DFT results

We ran PBE on Li<sub>8</sub>SeO<sub>3</sub> (space group No. 221) and found that its hole mass (harmonic mean over directions) is 0.952 m_e, its shear modulus (Hill average) is 29.09 GPa, its Young's modulus (Hill average) is 74.70 GPa, its highest zone-centre vibration of the computed cell is 714.7 cm⁻¹, its Poisson's ratio (Hill average) is 0.284 and its longitudinal speed of sound in a polycrystal is 6.365 km/s. When ordered In<sub>0.5</sub>Al<sub>0.5</sub>P (space group No. 115) (+0.8% (100) biaxial strain) is calculated with GLLB-SC, the hole mass (harmonic mean over directions) is 0.298 m_e. When InGa<sub>2</sub>P<sub>3</sub> (indium gallium phosphide) (space group No. 146) (at 1.5 GPa) is calculated with PBE, the hole mass (harmonic mean over directions) is 0.217 m_e. When Zn<sub>2</sub>Sn<sub>2</sub>P<sub>3</sub>As (space group No. 5) (-1% (010) biaxial strain) is calculated with PBEsol+U, the hole mass (harmonic mean over directions) is 0.142 m_e. When AuSbO2 (space group P4mm) is calculated with r2SCAN+D3(BJ), the hole mass (harmonic mean over directions) is 0.567 m_e. We ran r2SCAN on Cd<sub>2</sub>BeSeTe<sub>2</sub> (space group No. 119) and found that its hole mass (harmonic mean over directions) is 0.270 m_e. We ran PBEsol on Cs<sub>2</sub>RbI<sub>3</sub> (cesium rubidium iodide) (space group No. 164) and found that its hole mass (harmonic mean over directions) is 0.851 m_e, its shear modulus (Hill average) is 7.61 GPa, its Young's modulus (Hill average) is 19.11 GPa, its highest zone-centre vibration of the computed cell is 65.06 cm⁻¹, its energy of mixing from CsI and RbI in the Pm-3m structure is 3.932 meV/atom and its Poisson's ratio (Hill average) is 0.255. We ran PW91 on CdHgZn<sub>2</sub>Te<sub>4</sub> (cadmium mercury zinc telluride) (space group No. 8) and found that its hole mass (harmonic mean over directions) is 0.112 m_e. We ran LAK on half-Heusler LuPdSb (space group No. 216) and found that its hole mass (harmonic mean over directions) is 0.122 m_e. We ran PBEsol on Cd2HgS3 (space group P3m1) (+2% biaxial strain in the (0001) plane) and found that its hole mass (harmonic mean over directions) is 0.160 m_e, its energy relative to the unstrained cell is 5.879 meV/atom and its mean in-plane stress, positive in tension is 1.970 GPa. We ran RPBE on α-calcium fluoride and found that its hole mass (harmonic mean over directions) is 2.161 m_e. When SrFI (space group No. 129) is calculated with rev-vdW-DF2 (remark: doubtful), the hole mass (harmonic mean over directions) is 0.894 m_e. When Mg2YNbO6 (space group Cc) is calculated with PBE+U (remark: doubtful), the hole mass (harmonic mean over directions) is 4.084 m_e. When B3P2Sb (space group I-4m2) is calculated with PW91+SOC, the hole mass (harmonic mean over directions) is 0.272 m_e. We ran GLLB-SC on ScAgSe<sub>2</sub> (scandium silver selenide) (space group No. 164) (+1.5% (0001) biaxial strain) and found that its hole mass (harmonic mean over directions) is 0.307 m_e. When zinc blende boron phosphide (-4.5% (111) biaxial strain) is calculated with PBEsol+D3(BJ), the hole mass (harmonic mean over directions) is 0.280 m_e, the energy relative to the unstrained cell is 74.43 meV/atom and the mean in-plane stress, positive in tension is -25.28 GPa. We ran r2SCAN on K<sub>4</sub>ZnAsP (space group No. 160) ([11-20] axis strained uniaxially by +3%) (remark: doubtful) and found that its hole mass (harmonic mean over directions) is 2.309 m_e. When Hf3Si3N8 (space group R3) is calculated with PBEsol, the hole mass (harmonic mean over directions) is 1.515 m_e. When KLaTi2O6 (space group P4/mmm) is calculated with r2SCAN (remark: doubtful), the hole mass (harmonic mean over directions) is 1.355 m_e. We ran rSCAN on YAlN<sub>2</sub> (yttrium aluminum nitride) (space group No. 156) and found that its hole mass (harmonic mean over directions) is 1.951 m_e. We ran PBEsol on FeGa3 (space group P42/mnm) and found that its hole mass (harmonic mean over directions) is 1.200 m_e. When ordered Sn<sub>0.2</sub>Ge<sub>0.1</sub>Si<sub>0.7</sub> (space group No. 8) (+1% (010) biaxial strain) is calculated with PBE (remark: doubtful: the gap is so narrow that the bands may be inverted), the hole mass (harmonic mean over directions) is 0.144 m_e. When ScYGaN3 (space group P3m1) is calculated with LAK, the hole mass (harmonic mean over directions) is 0.753 m_e. When K3TeF (space group Pm-3m) (+2.4% biaxial strain in the (001) plane) is calculated with PBE+D3(BJ), the hole mass (harmonic mean over directions) is 0.674 m_e, the energy relative to the unstrained cell is 5.246 meV/atom and the mean in-plane stress, positive in tension is 1.142 GPa.